Crystal	Space group	Method	Result
Zn6NSbBi2	No. 225	DFT-r2SCAN	volume of the conventional unit cell (40 atoms) 816.9 Å³
Sn2GeSiC2N8	No. 6	DFT (LDA)	volume of the conventional unit cell 150.0 Å³; number of atoms in the cell 14